Calculated properties

With DFT (r2SCAN), we obtain for TiNiC in #189 a spectral reflectance R(λ) at 450 nm of 47 %, a spectral reflectance R(λ) at 550 nm of 43 %, a spectral reflectance R(λ) at 633 nm of 50 % and a spectral reflectance R(λ) at 650 nm of 51 %.
Calculations on BaMg2RhGa in P4/mmm with DFT (r2SCAN) yield a spectral reflectance R(λ) at 450 nm of 48 %, a spectral reflectance R(λ) at 550 nm of 42 %, a spectral reflectance R(λ) at 633 nm of 39 % and a spectral reflectance R(λ) at 650 nm of 39 %.
Calculations on HfTiBiP in #164 with DFT (r2SCAN) yield a spectral reflectance R(λ) at 450 nm of 47 %, a spectral reflectance R(λ) at 550 nm of 46 %, a spectral reflectance R(λ) at 633 nm of 49 % and a spectral reflectance R(λ) at 650 nm of 50 %.
Calculations on TaNbZn in Cmme with DFT (r2SCAN) yield a spectral reflectance R(λ) at 450 nm of 52 %, a spectral reflectance R(λ) at 550 nm of 59 %, a spectral reflectance R(λ) at 633 nm of 62 % and a spectral reflectance R(λ) at 650 nm of 62 %.
With DFT (r2SCAN), we obtain for CaZrZn2 in #123 a spectral reflectance R(λ) at 450 nm of 51 %, a spectral reflectance R(λ) at 550 nm of 54 %, a spectral reflectance R(λ) at 633 nm of 53 % and a spectral reflectance R(λ) at 650 nm of 52 %.
With DFT (r2SCAN), we obtain for Sc4PdPt5 in C2/m a spectral reflectance R(λ) at 450 nm of 48 %, a spectral reflectance R(λ) at 550 nm of 53 %, a spectral reflectance R(λ) at 633 nm of 52 % and a spectral reflectance R(λ) at 650 nm of 52 %.
With DFT (r2SCAN), we obtain for Y2Pt2Ga3 in #12 a spectral reflectance R(λ) at 450 nm of 49 %, a spectral reflectance R(λ) at 550 nm of 51 %, a spectral reflectance R(λ) at 633 nm of 57 % and a spectral reflectance R(λ) at 650 nm of 58 %.
Calculations on La3IrZn in Fmmm with DFT (r2SCAN) yield a spectral reflectance R(λ) at 450 nm of 52 %, a spectral reflectance R(λ) at 550 nm of 60 %, a spectral reflectance R(λ) at 633 nm of 62 % and a spectral reflectance R(λ) at 650 nm of 63 %.
Calculations on LaMg11Al in C2/m with DFT (r2SCAN) yield a spectral reflectance R(λ) at 450 nm of 76 %, a spectral reflectance R(λ) at 550 nm of 76 %, a spectral reflectance R(λ) at 633 nm of 78 % and a spectral reflectance R(λ) at 650 nm of 78 %.
With DFT (r2SCAN), we obtain for BaAg8As4 in #87 a spectral reflectance R(λ) at 450 nm of 43 %, a spectral reflectance R(λ) at 550 nm of 43 %, a spectral reflectance R(λ) at 633 nm of 40 % and a spectral reflectance R(λ) at 650 nm of 40 %.
Calculations on Ti4AuGeN2 in #187 with DFT (r2SCAN) yield a spectral reflectance R(λ) at 450 nm of 52 %, a spectral reflectance R(λ) at 550 nm of 56 %, a spectral reflectance R(λ) at 633 nm of 51 % and a spectral reflectance R(λ) at 650 nm of 52 %.
With DFT (r2SCAN), we obtain for Ca2Au9Zn3 in C222 a spectral reflectance R(λ) at 450 nm of 64 %, a spectral reflectance R(λ) at 550 nm of 69 %, a spectral reflectance R(λ) at 633 nm of 71 % and a spectral reflectance R(λ) at 650 nm of 71 %.
Calculations on ScPtAu2 in #99 with DFT (r2SCAN) yield a spectral reflectance R(λ) at 450 nm of 49 %, a spectral reflectance R(λ) at 550 nm of 51 %, a spectral reflectance R(λ) at 633 nm of 44 % and a spectral reflectance R(λ) at 650 nm of 43 %.
With DFT (r2SCAN), we obtain for ScTi5Ru6 in Immm a spectral reflectance R(λ) at 450 nm of 60 %, a spectral reflectance R(λ) at 550 nm of 59 %, a spectral reflectance R(λ) at 633 nm of 59 % and a spectral reflectance R(λ) at 650 nm of 59 %.
With DFT (r2SCAN), we obtain for CoPtSi4 in #166 a spectral reflectance R(λ) at 450 nm of 35 %, a spectral reflectance R(λ) at 550 nm of 35 %, a spectral reflectance R(λ) at 633 nm of 35 % and a spectral reflectance R(λ) at 650 nm of 36 %.
Calculations on Sr6AgIn5 in #65 with DFT (r2SCAN) yield a spectral reflectance R(λ) at 450 nm of 58 %, a spectral reflectance R(λ) at 550 nm of 59 %, a spectral reflectance R(λ) at 633 nm of 60 % and a spectral reflectance R(λ) at 650 nm of 60 %.
With DFT (r2SCAN), we obtain for ScCu2Ga2 in #71 a spectral reflectance R(λ) at 450 nm of 44 %, a spectral reflectance R(λ) at 550 nm of 46 %, a spectral reflectance R(λ) at 633 nm of 53 % and a spectral reflectance R(λ) at 650 nm of 54 %.
Calculations on Ru5Al6Ge in Immm with DFT (r2SCAN) yield a spectral reflectance R(λ) at 450 nm of 46 %, a spectral reflectance R(λ) at 550 nm of 52 %, a spectral reflectance R(λ) at 633 nm of 54 % and a spectral reflectance R(λ) at 650 nm of 54 %.
With DFT (r2SCAN), we obtain for NiRu3As6P2 in #10 a spectral reflectance R(λ) at 450 nm of 46 %, a spectral reflectance R(λ) at 550 nm of 46 %, a spectral reflectance R(λ) at 633 nm of 45 % and a spectral reflectance R(λ) at 650 nm of 44 %.
With DFT (r2SCAN), we obtain for NiRh4Zn2Ge in #123 a spectral reflectance R(λ) at 450 nm of 55 %, a spectral reflectance R(λ) at 550 nm of 58 %, a spectral reflectance R(λ) at 633 nm of 59 % and a spectral reflectance R(λ) at 650 nm of 59 %.
Calculations on CrMnNi4Sn2 in #166 with DFT (r2SCAN) yield a spectral reflectance R(λ) at 450 nm of 35 %, a spectral reflectance R(λ) at 550 nm of 48 %, a spectral reflectance R(λ) at 633 nm of 49 % and a spectral reflectance R(λ) at 650 nm of 49 %.
Calculations on NiRuZnGe in F-43m with DFT (r2SCAN) yield a spectral reflectance R(λ) at 450 nm of 46 %, a spectral reflectance R(λ) at 550 nm of 50 %, a spectral reflectance R(λ) at 633 nm of 56 % and a spectral reflectance R(λ) at 650 nm of 55 %.
With DFT (r2SCAN), we obtain for Y2IrSn in #123 a spectral reflectance R(λ) at 450 nm of 50 %, a spectral reflectance R(λ) at 550 nm of 49 %, a spectral reflectance R(λ) at 633 nm of 55 % and a spectral reflectance R(λ) at 650 nm of 56 %.
Calculations on YAu2ZnGa in #119 with DFT (r2SCAN) yield a spectral reflectance R(λ) at 450 nm of 49 %, a spectral reflectance R(λ) at 550 nm of 54 %, a spectral reflectance R(λ) at 633 nm of 66 % and a spectral reflectance R(λ) at 650 nm of 66 %.
Calculations on Ca3PtIn5 in #189 with DFT (r2SCAN) yield a spectral reflectance R(λ) at 450 nm of 60 %, a spectral reflectance R(λ) at 550 nm of 68 %, a spectral reflectance R(λ) at 633 nm of 65 % and a spectral reflectance R(λ) at 650 nm of 64 %.
With DFT (r2SCAN), we obtain for Sr3CuAu in #12 a spectral reflectance R(λ) at 450 nm of 55 %, a spectral reflectance R(λ) at 550 nm of 63 %, a spectral reflectance R(λ) at 633 nm of 66 % and a spectral reflectance R(λ) at 650 nm of 67 %.
Calculations on La2Pt4Sb3As in #115 with DFT (r2SCAN) yield a spectral reflectance R(λ) at 450 nm of 48 %, a spectral reflectance R(λ) at 550 nm of 49 %, a spectral reflectance R(λ) at 633 nm of 48 % and a spectral reflectance R(λ) at 650 nm of 48 %.
With DFT (r2SCAN), we obtain for RhPtAs in F-43m a spectral reflectance R(λ) at 450 nm of 42 %, a spectral reflectance R(λ) at 550 nm of 49 %, a spectral reflectance R(λ) at 633 nm of 58 % and a spectral reflectance R(λ) at 650 nm of 56 %.
Calculations on Zr2CuP in #38 with DFT (r2SCAN) yield a spectral reflectance R(λ) at 450 nm of 47 %, a spectral reflectance R(λ) at 550 nm of 47 %, a spectral reflectance R(λ) at 633 nm of 45 % and a spectral reflectance R(λ) at 650 nm of 45 %.
With DFT (r2SCAN), we obtain for CoIr3 in #139 a spectral reflectance R(λ) at 450 nm of 73 %, a spectral reflectance R(λ) at 550 nm of 72 %, a spectral reflectance R(λ) at 633 nm of 71 % and a spectral reflectance R(λ) at 650 nm of 71 %.
Calculations on Ti2W3As4 in #8 with DFT (r2SCAN) yield a spectral reflectance R(λ) at 450 nm of 47 %, a spectral reflectance R(λ) at 550 nm of 48 %, a spectral reflectance R(λ) at 633 nm of 51 % and a spectral reflectance R(λ) at 650 nm of 51 %.
Calculations on W3CoB4 in #25 with DFT (r2SCAN) yield a spectral reflectance R(λ) at 450 nm of 50 %, a spectral reflectance R(λ) at 550 nm of 53 %, a spectral reflectance R(λ) at 633 nm of 55 % and a spectral reflectance R(λ) at 650 nm of 57 %.